Calculated properties

- chalcopyrite GaAs0.5P0.5, (110) slab, top layer Ga2AsP, then Ga2AsP, from the bulk band edges: r²SCAN surface electron affinity χ 3.65 eV
- orthorhombic InNaK2Sb2 (Cmce), (110) slab, top layer K, then Sb and Na, from the bulk band edges: r2SCAN+rVV10 surface electron affinity χ 2.70 eV
- monoclinic GaAgSeS (Cc), (110) slab, top layer Ag, then Se, from the bulk band edges: r²SCAN surface electron affinity χ 4.47 eV
- YMgInTe3 (Cmcm), (011) surface, ending in Mg over Te, from the bulk band edges: r2SCAN+rVV10 surface electron affinity χ 3.34 eV
- rhombohedral HgCaBr2 (R-3m), (11-20) slab, thickness t = 14.5 Å: r²SCAN surface electron affinity χ 2.25 eV
- hexagonal barium platinate (P6_3mc), (21-30) slab, top layer O, then O, Ba and O, from the bulk band edges: HSE surface electron affinity χ 2.14 eV
- monoclinic Sn4GeSSe9 (Cm), sheet, 2-layer: LDA (remark: doubtful) surface electron affinity χ 5.70 eV
- tetragonal HgK2O2 (I4/mmm), (001) slab, top layer K, then O, from the bulk band edges: r²SCAN surface electron affinity χ 0.68 eV
- GaAlSb2 (P-4m2), (100) surface, ending in GaSb over AlSb, from the bulk band edges: r2SCAN+rVV10 surface electron affinity χ 4.14 eV
- tetragonal PbB2Se4 (I422), (100) slab, thickness t = 7.4 Å: r²SCAN surface electron affinity χ 3.86 eV
- monoclinic Cr2GaRbO8 (C2/m), (11-2) slab, top layer O, then O and 2 O, from the bulk band edges: r²SCAN surface electron affinity χ 5.41 eV
- HgCd4Te5 (R3m), (01-120) surface, ending in HgCd4Te5 over HgCd4Te5, from the bulk band edges: HSE surface electron affinity χ 4.53 eV